First-principles data

According to r²SCAN+rVV10, IrRb2Br5Cl (I4mm, no. 107) has a theoretical energy gap Eg in the insulating spin channel of 1.89 eV. At the r²SCAN+rVV10 level, PtF5 (P2_1/c, no. 14) shows a theoretical energy gap Eg in the insulating spin channel of 2.32 eV. At the r²SCAN level, OsTl3K2O6 (C2/m, no. 12) shows a theoretical energy gap Eg in the insulating spin channel of 1.04 eV. According to r²SCAN, EuNaO2 (C2/c, no. 15) has a theoretical energy gap Eg in the insulating spin channel of 5.16 eV. At the r²SCAN+rVV10 level, Pu2ICl3 (C2/m, no. 12) shows a theoretical energy gap Eg in the insulating spin channel of 4.73 eV. According to r²SCAN+U, RhNiMgO4 (Imma, no. 74) has a theoretical energy gap Eg in the insulating spin channel of 2.11 eV. According to r²SCAN+U, LaNiO3 (Pnma) has a theoretical energy gap Eg in the insulating spin channel of 2.58 eV. According to r²SCAN, MnCu3Se4 (P-43m, no. 215) has a theoretical energy gap Eg in the insulating spin channel of 1.79 eV.